DFT results

Q: What does r²SCAN give for Pd4Sr4Sb3As (space group Imm2, orthorhombic)?
A: The cell volume V is 636.5 Å³ and the number of atoms in the cell is 24.

Q: What does r²SCAN give for NbBa3F10 (space group Cmcm, orthorhombic)?
A: The cell volume V (56 atoms) is 878.1 Å³.

Q: What does r²SCAN give for ordered CdS0.5Se0.5 (space group Pmn21, orthorhombic)?
A: The unit cell volume is 216.5 Å³ and the number of atoms in the cell is 8.

Q: What does r²SCAN give for cesium tin triiodide (space group Pnma, orthorhombic)?
A: The unit cell volume is 945.6 Å³ and the number of atoms in the cell is 20.

Q: What does GGA-PBEsol give for InGa2AsSb2 (space group Imm2, orthorhombic)?
A: The cell volume is 341.1 Å³, the number of formula units Z is 2 and the volume per atom is 28.43 Å³.

Q: What does GGA-PBE give for AlGa5P3Sb3 (space group R3, rhombohedral)?
A: The unit cell volume (hexagonal axes, Z = 3) is 927.4 Å³.

Task: estimate the SCAN result for strontium hydroxide (space group Pnma, orthorhombic).
Answer: cell volume 229.0 Å³ and number of formula units Z 4

Q: What does LDA give for CsCl-type AgSc?
A: The unit-cell volume (Z = 1) is 37.36 Å³.

Q: What does GGA-PBEsol give for InCdLiTeSe2 (space group P1, triclinic)?
A: The unit-cell volume is 341.1 Å³, the number of formula units Z is 2 and the volume per atom is 28.42 Å³.

Task: estimate the LAK result for InAg4Ba2Si3 (space group P-4m2, tetragonal).
Answer: volume of the conventional unit cell (Z = 1) 245.0 Å³

Q: What does GGA-PBEsol give for Ca3Ir2Au (space group P4/mmm)?
A: The volume of the conventional unit cell is 120.0 Å³ and the number of atoms in the cell is 6.

Q: What does GGA-PBE give for Sc2EuBaO5 (space group P4/mmm, tetragonal)?
A: The volume of the unit cell (Z = 1) is 133.2 Å³.

Task: estimate the r²SCAN result for Mo3TaCN (space group Imm2, orthorhombic).
Answer: cell volume (Z = 2) 149.6 Å³

Task: estimate the PET-OMat-S (machine-learned potential) result for MnCs2F2I4 (space group I4/mmm, tetragonal).
Answer: cell volume 724.2 Å³ and number of formula units Z 2

Task: estimate the PBE+U result for Ti4Ni3PbO12 (space group Im-3, cubic).
Answer: volume of the conventional unit cell 428.0 Å³ and number of atoms in the cell 40

Q: What does r2SCAN+rVV10 give for U2PbO4Cl4 (space group C2/m, monoclinic)?
A: The volume of the unit cell (44 atoms) is 993.1 Å³.